Co6NiTa2Si2 in P3m1 by DFT (PBEsol) -> unit cell volume 130.4 Å³, number of atoms in the cell 11
Nb4CN4 in I4/m by DFT (PBEsol) -> unit cell volume (18 atoms) 203.4 Å³, volume per atom 11.30 Å³
In₅AlAs₃P₃ in P3m1 by PET-MAD-S 1.6 (machine-learned potential) -> unit cell volume (12 atoms) 313.4 Å³
Sn3Si in P-4m2 by PET-MAD-S 1.6 (machine-learned potential) -> unit cell volume 124.9 Å³, number of formula units Z 1, volume per atom 31.24 Å³
Hf3TaP in Pm-3m by hybrid DFT (HSE06) -> unit cell volume (5 atoms) 108.3 Å³
AgAu₆Sn₂ in C2/m by DFT (r2SCAN) -> unit cell volume 359.8 Å³, number of atoms in the cell 18, volume per atom 19.99 Å³
BaHg₂As₂ in I4/mmm by DFT (PBEsol) -> unit cell volume (10 atoms) 254.5 Å³
BiFeO3 in Pm-3m by PET-OMat-S (machine-learned potential) -> unit cell volume (Z = 1) 61.05 Å³, volume per atom 12.21 Å³
NbO₂Cl in P2₁/m by optB86b-vdW -> unit cell volume (Z = 2) 147.4 Å³
AlAs by GFN1-xTB (tight binding) -> unit cell volume 173.5 Å³, number of atoms in the cell 8, volume per atom 21.69 Å³
Cs₄Au₃Ag in Pmm2 by hybrid DFT (HSE06) -> unit cell volume 346.6 Å³, number of formula units Z 1
TiMn₂ Laves phase by AM05 -> unit cell volume 145.8 Å³, number of atoms in the cell 12
CsAcS2 in R3m by DFT (PBEsol) -> unit cell volume (hexagonal axes, 12 atoms) 406.0 Å³
MgZn₂O₃ in P3m1 by rigid-ion Morse (force field) -> unit cell volume (Z = 1) 70.82 Å³
Al₂B₃N₅ in C2 by PET-OMat-S (machine-learned potential) -> unit cell volume 153.2 Å³, number of atoms in the cell 20, volume per atom 7.659 Å³
In2AlP2As in Imm2 by PET-OMat-S (machine-learned potential) -> unit cell volume (Z = 2) 303.8 Å³, volume per atom 25.32 Å³
NbC in P6₃/mmc by DFT (LDA) -> unit cell volume 44.08 Å³, number of atoms in the cell 4
Ti₄ZrSe₁₀ in P3̄m1 by rev-vdW-DF2 -> unit cell volume 331.1 Å³, number of formula units Z 1
Hf₄SnS₉Se in P3m1 by r2SCAN+D3(BJ) -> unit cell volume 339.2 Å³, number of atoms in the cell 15
Hf₃Zr₄Sn in Pmm2 by MACE-MPA-0 (machine-learned potential) -> unit cell volume 181.5 Å³, number of formula units Z 1, volume per atom 22.68 Å³
Co₃Se₄ in C2/m by PET-OMat-S (machine-learned potential) -> unit cell volume (14 atoms) 226.0 Å³
BaCrO₃ in P4/mbm by r2SCAN+U -> unit cell volume (Z = 2) 121.1 Å³, volume per atom 12.11 Å³
Cu₂O in Pn3̄m by DFT (PBEsol) -> unit cell volume (Z = 2) 75.29 Å³
Li₈Ge₂SO₇ in Pm by vdW-DF -> unit cell volume 208.3 Å³, number of formula units Z 1
WTaN2 in P3m1 by PET-OMat-S (machine-learned potential) -> unit cell volume 50.27 Å³, number of formula units Z 1
Sn₂SiO₆ in Pnnm by r2SCAN+rVV10 -> unit cell volume (18 atoms) 189.5 Å³
CoNi in Pmma by MACE-MPA-0 (machine-learned potential) -> unit cell volume 43.67 Å³, number of atoms in the cell 4, volume per atom 10.92 Å³
K2Ca2PAs in P4mm by MACE-MPA-0+D3(BJ) (machine-learned potential) -> unit cell volume 181.6 Å³, number of atoms in the cell 6, volume per atom 30.27 Å³
O1-NiO₂ by r2SCAN+U+rVV10 -> unit cell volume (3 atoms) 28.89 Å³
FrYSe₂ in R3̄m by mBEEF -> unit cell volume (hexagonal axes) 408.2 Å³, number of atoms in the cell 12
Ge₃SiC₄ in Pm by DFT (PBEsol) -> unit cell volume 95.83 Å³, number of formula units Z 1
Li₃VO₄ in P6₃mc by DFT (r2SCAN) -> unit cell volume 167.2 Å³, number of formula units Z 2, volume per atom 10.45 Å³